Q: What does r2SCAN give for orthorhombic Sr-Ni-Al compound SrNi2Al3 in #63?
A: The resistivity × MFP, worst axis is 23.9 ×10⁻¹⁶ Ω m².

Q: What does r2SCAN give for a (0001)-oriented rhombohedral Mg-Hf-Rh-Zn compound MgHf2Rh4Zn surface in #166 (outermost layer a half-occupied layer of Mg, subsurface Rh)?
A: The work function is 3.8 eV.

Task: estimate the r2SCAN+U+rVV10 result for triclinic potassium cobalt iron bromide (KCoFe2Br8) in #1.
Answer: energy above the hull (EAH) 79 meV per atom and crystal density 3.89 g/cm^3

Q: What does r2SCAN+rVV10 with HSE06 band edges give for trigonal CdAs2O6 (10-10) with a hexagonal Nb3Se4 (10-10) overlayer (remark: this method failed a lab check: a barrier's change between two metals on one substrate)?
A: The Φ_Bn is 0.186 eV and the Φ_Bp is 4.03 eV.

Task: estimate the HSE06 result for V_{Se} in orthorhombic lithium magnesium indium selenide (LiMg2InSe4) in #31 (4b (0.25, 0.33, 0.12)) (remark: further charges may be stable).
Answer: ε(0/+2) − E_v 1.48 eV and E_c − ε(0/+2) 1.63 eV

Task: estimate the r2SCAN result for orthorhombic manganese plutonium selenide (Mn2PuSe4) in #63.
Answer: bare plasma frequency ω_pl 1.69 eV, Fermi-surface rms average of v_F 2.29 ×10⁵ m/s, ρλ 42.1 ×10⁻¹⁶ Ω m², ω_p,min 1.41 eV, largest principal value of ω_p 2.12 eV and product of bulk resistivity and mean free path (ρ_0λ) along the optimal axis 28.8 ×10⁻¹⁶ Ω m²

Task: estimate the r2SCAN+rVV10 result for tetragonal Ga2Li4O8SnZn in #96.
Answer: bulk modulus B 136 GPa

Task: estimate the r2SCAN+rVV10 result for orthorhombic yttrium copper telluride (Y4CuTe3) in #65.
Answer: E_f -1.2 eV per atom

Task: estimate the r2SCAN result for CePtIn in P-62m.
Answer: number of 5d electrons per cerium atom in filled states 2.2, Ce 5d-band center vs. E_F (occupied states) -2.56 eV, number of 4f electrons per cerium atom in filled states 1.2, Ce 4f-band center vs. E_F (occupied states) -0.25 eV, number of 5d electrons per platinum atom in filled states 8.9 and Pt 5d-band center vs. E_F (occupied states) -3.39 eV

Task: estimate the r2SCAN result for triclinic F6GeSn2 in #2.
Answer: c_v at 298 K 0.477 J/(g K)

Task: estimate the HSE06 result for orthorhombic Bi11La13O24Se12 in #38.
Answer: V/N 19 Å3/atom

Q: What does r2SCAN give for tetragonal hafnium tantalum carbide (Hf4TaC5) in #87?
A: The Fermi-level density of states g(E_F) in the presence of SOC is 0.17 per eV per atom and the E_coh with spin-orbit coupling is 8.00 eV per atom.

Q: What does r2SCAN+rVV10 shifted to the HSE06 gap give for triclinic C12H22Br2MgN10O6 in #2?
A: The refractive index n (λ → ∞) is 1.73, the high-frequency dielectric constant ε_∞ is 2.98, the n(589 nm) is 1.77, the zero-frequency electronic birefringence Δn(0) is 0.364, the birefringence Δn at 589 nm is 0.418 and the Abbe no. is 22.

Task: estimate the HSE06 result for FeAlCrO4 in C2/c.
Answer: maximum magnitude of the atomic-sphere moment μ(Fe) 3.32 Bohr magnetons and maximum magnitude of the atomic-sphere moment μ(Cr) 2.46 Bohr magnetons

Task: estimate the r2SCAN result for the (110) surface of ZnTa2O6 in P42/mnm (ending in 2 O over O).
Answer: specific surface energy 1.1 J/m²

Q: What does r2SCAN+rVV10 with HSE06 band edges give for Mo(110) on SrF2(111) (fluorite structure)?
A: The Φ_Bn is 2.70 eV.